Simulation summary

With r²SCAN, we obtain for Ti3Hf3GeSi2 (P-62m, #189) a volume of the conventional unit cell (Z = 1) of 155.6 Å³.
Calculations on calcium magnesium rhodium nitride (CaMg3Rh4N4) (I-42m, #121) with MS-B86bl yield a unit cell volume (Z = 2) of 339.1 Å³.
With r²SCAN, we obtain for Rh4ZnGa3 (R-3m) a cell volume (hexagonal axes) of 322.1 Å³ and a number of atoms in the cell of 24.
Calculations on V6MoRh (Cmmm) with r²SCAN yield a unit cell volume (Z = 2) of 215.5 Å³.
With r²SCAN, we obtain for cobalt iron selenide (CoFe2Se4) (C2/m, #12) a unit-cell volume of 275.5 Å³ and a number of formula units Z of 2.
Calculations on thallium tantalum sulfide (TlTaS3) (Pnma, #62) with r²SCAN+rVV10 yield a unit cell volume of 459.8 Å³ and a number of formula units Z of 4.
Calculations on hafnium niobium indium carbide (HfNbInC) (P-3m1, #164) with r²SCAN yield a cell volume V (Z = 2) of 133.4 Å³.
With revPBE, we obtain for Hf3ZrO8 (P-4m2) a cell volume V of 139.4 Å³ and a number of formula units Z of 1.
Calculations on NbS2I2 (P-1) with HSEsol yield a conventional cell volume (Z = 2) of 296.3 Å³.
With PBEsol, we obtain for hexagonal Mn3Ge (P63/mmc) a unit cell volume of 92.00 Å³, a number of atoms in the cell of 8 and a volume per atom of 11.50 Å³.
Calculations on Ga3InN2As2 (P3m1, #156) with PET-MAD-S 1.6 (machine-learned potential) yield a unit cell volume of 141.0 Å³ and a number of atoms in the cell of 8.
Calculations on copper chromium sulfide (CuCrS2) (P-3m1, #164) with PET-OMat-S (machine-learned potential) yield a cell volume (4 atoms) of 60.86 Å³.
Calculations on Zn7HgS6Se2 (Cm, #8) with LDA yield a volume of the conventional unit cell of 644.8 Å³, a number of atoms in the cell of 32 and a volume per atom of 20.15 Å³.
With HSEsol, we obtain for cesium sodium indium silicide (CsNaIn2Si2) (P4mm, #99) a unit cell volume of 177.6 Å³ and a number of formula units Z of 1.
With r²SCAN+U, we obtain for CsMnCrF6 (Imma) a volume of the unit cell (Z = 4) of 586.1 Å³.
With r²SCAN, we obtain for cobalt hafnium telluride (Co2HfTe2) (P-3m1, #164) a unit cell volume of 113.4 Å³ and a number of atoms in the cell of 5.